Computed values

aluminum(III) oxide, diffusion of oxygen-site chlorine via oxygen vacancies, θ-phase, q = +3
functional: RPA+ on HSE06's orbitals
remark: r2SCAN's value in the smaller cell, where this and the later corrections are taken, differs from the larger cell's by 0.23 eV; this method missed its lab check
migration barrier (along [0 1 0]): 2.43 eV

strontium titanium trioxide, chlorine interstitial migration, tetragonal, q = -1
functional: RPA+ on r2SCAN's orbitals
remark: this method missed its lab check
migration barrier (in all three dimensions): 1.68 eV

LaAlO3 (R-3c), Ta migration by the interstitial mechanism, rhombohedral, charge +2, unpaired electrons: 1
functional: DFT (r2SCAN)
migration barrier (in all three dimensions): 1.37 eV

Zn4TeSe3 (P-43m), selenium interstitial migration, path: the easiest
functional: r2SCAN+rVV10 on a learned potential's paths
migration barrier: 0.74 eV

magnesium monoxide (Fm-3m), chromium interstitial migration, rock-salt, q = +1, unpaired electrons: 5
functional: hybrid DFT (HSE06)
migration barrier (in all three dimensions): 0.37 eV

Si3N4, Hf migration by the interstitial mechanism, β-phase, charge +2, unpaired electrons: 2
functional: RPA+ on HSE06's orbitals
remark: this method missed its lab check
migration barrier (along [0 0 1]): 0.58 eV

AlN, Zr migration by the vacancy mechanism, wurtzite, on Al's site, paired with a vacancy of Al, charge -2
functional: hybrid DFT (HSE06)
remark: this method missed its lab check
migration barrier (in all three dimensions): 2.99 eV

tungsten(IV) selenide, fluorine interstitial migration, bulk 2H, q = -1
functional: hybrid DFT (HSE06)
remark: r2SCAN's barrier changed by -0.10 eV from the smaller supercell to the larger, so it may not be converged in the cell's size; this method missed its lab check
migration barrier (within the (0 0 1) plane): 1.33 eV

MoS2 (P63/mmc), Zn migration by the interstitial mechanism, bulk 2H, charge +2
functional: DFT (r2SCAN)
migration barrier (within the (0 0 1) plane): 0.49 eV

titanium(IV) oxide, boron interstitial migration, anatase, q = +3
functional: RPA+ on r2SCAN's orbitals
remark: this method missed its lab check
migration barrier (in all three dimensions): 1.21 eV

niningerite (magnesium monosulfide), magnesium interstitial migration, ion charge: 2, path: the easiest
functional: HSE06 on a learned potential's paths
migration barrier: 0.51 eV

BN, Ti migration by the interstitial mechanism, zinc-blende, charge +2
functional: CCSD(T) embedded in RPA+
remark: this method missed its lab check
migration barrier (in all three dimensions): 0.91 eV

ZrO2, Cl migration by the vacancy mechanism, monoclinic, on O's site, paired with a vacancy of O, charge +1
functional: RPA+ on HSE06's orbitals
remark: At the highest saddle the closed shell isn't the lowest electronic state; this method missed its lab check
migration barrier (within the (1 0 0) plane): 2.62 eV

calcium difluoride (Fm-3m), platinum interstitial migration, fluorite-type, q = +2
functional: hybrid DFT (HSE06)
migration barrier (in all three dimensions): 2.03 eV

gallium(III) antimonide, lanthanum interstitial migration, zinc-blende, q = +3
functional: hybrid DFT (HSE06)
migration barrier (in all three dimensions): 1.93 eV

La2O3 (P-3m1), S migration by the vacancy mechanism, hexagonal, on O's site, paired with a vacancy of O, charge +2
functional: DFT (r2SCAN)
migration barrier (within the (0 0 1) plane): 1.52 eV
upper bound on the migration barrier (in all three dimensions): 2.19 eV

zinc monoselenide, ruthenium interstitial migration, zinc-blende, q = 0, unpaired electrons: 2
functional: DFT (r2SCAN)
remark: this method missed its lab check
migration barrier (in all three dimensions): 0.83 eV

boron monoarsenide (F-43m), lithium interstitial migration, zinc-blende, q = +1
functional: DFT (r2SCAN)
migration barrier (in all three dimensions): 1.39 eV

SnO2, B migration by the interstitial mechanism, rutile, charge +3
functional: DFT (r2SCAN)
remark: this method missed its lab check
migration barrier (along [0 0 1]): 0.98 eV

trigonal lanthanum(III) fluoride, fluorine interstitial migration, ion charge: -1, path: the easiest
functional: r2SCAN on a learned potential's paths
migration barrier: 0.08 eV

carbon (Fd-3m), aluminum interstitial migration, diamond-cubic, q = +1
functional: hybrid DFT (HSE06)
migration barrier (in all three dimensions): 0.58 eV

hafnium(IV) oxide, diffusion of hafnium-site magnesium via hafnium vacancies, polar orthorhombic, q = -6
functional: RPA+ on HSE06's orbitals
remark: The guest and the vacancy have formal charges of one sign, so they may repel, and be kept together only by the definition; this method missed its lab check
migration barrier (along [0 0 1]): 2.44 eV

gallium sesquioxide, carbon interstitial migration, β-phase, q = 0
functional: hybrid DFT (HSE06)
remark: this method missed its lab check
migration barrier (along [0 1 0]): 1.78 eV

SiC, P migration by the interstitial mechanism, 3C, charge +3
functional: hybrid DFT (HSE06)
remark: In r2SCAN a form with the displaced host atom further from the guest, or the host further rearranged, lies up to 0.5 eV below the lowest compact form; this method missed its lab check
migration barrier (in all three dimensions): 1.84 eV

red copper oxide, carbon interstitial migration, cuprite, q = 0
functional: DFT (r2SCAN)
remark: In r2SCAN the search met a form with two or more host atoms on other elements' sites, 1.3 eV under the path's top; this method missed its lab check
migration barrier (in all three dimensions): 1.34 eV

zinc monoxide, sulfur interstitial migration, wurtzite, q = +2
functional: CCSD(T) embedded in RPA+
remark: In earlier runs, with structures that HSE06 relaxed itself, its barrier was 1.14 eV, so r2SCAN's may not suit this or the later methods; this method missed its lab check
migration barrier (within the (0 0 1) plane): 1.05 eV

silicon(IV) oxide, gallium interstitial migration, α-quartz, q = +3
functional: RPA+ on r2SCAN's orbitals
remark: this method missed its lab check
migration barrier (along [0 0 1]): 0.17 eV

MgGa2SnN4 (I-42m), magnesium vacancy migration, ion charge: 2, path: the easiest
functional: HSE06 on a learned potential's paths
migration barrier: 4.13 eV

CdZn4Se5 (R3m), Se migration by the interstitial mechanism, path: the easiest
functional: HSE06 on a learned potential's paths
migration barrier: 0.26 eV

Sr5Ta4O15 (P-3c1), strontium interstitial migration, ion charge: 2, path: the easiest
functional: r2SCAN on a learned potential's paths
migration barrier: 0.44 eV

zinc monosulfide, oxygen interstitial migration, zinc-blende, q = -2
functional: RPA+ on HSE06's orbitals
remark: this method missed its lab check
migration barrier (in all three dimensions): 1.67 eV

monoclinic AlNbO4 (C2/m), Al migration by the vacancy mechanism, charge: 3, path: the easiest
functional: r2SCAN on a learned potential's paths
migration barrier: 1.88 eV